- monoclinic germanium arsenide: rVV10 unit cell volume (Z = 12) 590.4 Å³
- WMoRu2 in Pmmm: PET-OMat-S (machine-learned potential) unit cell volume 59.68 Å³, number of formula units Z 1
- FePdP in Pnma: r²SCAN unit cell volume (12 atoms) 151.0 Å³
- W4CoAg in R-3m: PBEsol unit cell volume (hexagonal axes, Z = 3) 286.5 Å³
- β-SnF2 in P212121: rev-vdW-DF2 unit cell volume 207.2 Å³, number of formula units Z 4
- CsInBiH in P3m1: PBEsol unit cell volume (4 atoms) 129.2 Å³
- CsRbPdCuCl6 in I-4m2: PBEsol unit cell volume 465.4 Å³, number of atoms in the cell 20
- CuAgCdSnS2Se2 in P1: r2SCAN-L unit cell volume 197.7 Å³, number of atoms in the cell 8, volume per atom 24.72 Å³
- Zr5TiN6 in P-3m1: SevenNet-l3i5 (machine-learned potential) unit cell volume (12 atoms) 142.2 Å³
- LuTaSe4 in C2/c: PBEsol unit cell volume 558.9 Å³, number of atoms in the cell 24, volume per atom 23.29 Å³
- RhCo4Pt3 in C2/m: r²SCAN unit cell volume (16 atoms) 210.4 Å³
- Na3PaU2N6 in C2/m: r²SCAN unit cell volume 365.8 Å³, number of atoms in the cell 24
- Sc3In2GaN6 in R3: MACE-MPA-0 (machine-learned potential) unit cell volume (hexagonal axes) 519.1 Å³, number of atoms in the cell 36
- Ca2HfS4 in I4/mmm: HSE06 unit cell volume (14 atoms) 340.5 Å³
- Pd2PtCo3O6 in C2/m: PET-MAD-S 1.6 (machine-learned potential) unit cell volume (Z = 2) 245.6 Å³
- zinc tellurite in R-3: r2SCAN+D4 unit cell volume (hexagonal axes) 444.0 Å³, number of formula units Z 6
- tantalum(V) oxide in Pmmn: LAK unit cell volume 197.4 Å³, number of atoms in the cell 14
- AuCd in P-6m2: r²SCAN unit cell volume (2 atoms) 38.32 Å³, volume per atom 19.16 Å³
- Hf2Fe2IrRhIn2 in P-4m2: PBEsol unit cell volume 124.6 Å³, number of formula units Z 1
- CaLaPdCu in F-43m: r²SCAN unit cell volume 371.0 Å³, number of formula units Z 4
- AgRe2O8 in P-1: r2SCAN+rVV10 unit cell volume (11 atoms) 180.3 Å³
- V2MoSi in Ama2: PET-MAD-S 1.6 (machine-learned potential) unit cell volume (16 atoms) 213.7 Å³
- TiMo5Ir2 in P-4m2: MACE-MPA-0 (machine-learned potential) unit cell volume 121.6 Å³, number of atoms in the cell 8, volume per atom 15.20 Å³
- Sr2CaAu6 in P6/mmm: r²SCAN unit cell volume 220.7 Å³, number of atoms in the cell 9
- monoclinic zinc tungstate: PET-OMATPES (a learned potential that was trained on r2SCAN), at its own relaxed structure and not DFT's unit cell volume 132.2 Å³, number of formula units Z 2
- MnIrO4 in Pmc2_1: r2SCAN+D3(BJ) (remark: doubtful) unit cell volume (Z = 2) 134.8 Å³
- Hf4PdPtNi2Si4 in Pm: HSE06 unit cell volume (12 atoms) 206.4 Å³
- Au2Pt7 in P-31m: LDA unit cell volume (Z = 1) 136.6 Å³
- Rb2FeVF6 in I4/mmm: r²SCAN unit cell volume 289.2 Å³, number of formula units Z 2, volume per atom 14.46 Å³
- TlInO3 in R-3: r²SCAN unit cell volume (hexagonal axes, 30 atoms) 406.5 Å³
- Ti2MoAs5 in Cm: r2SCAN+rVV10 unit cell volume (160 atoms) 2763 Å³, volume per atom 17.27 Å³
- Ti2CoAl3 in Pmm2: r²SCAN unit cell volume 351.1 Å³, number of formula units Z 4, volume per atom 14.63 Å³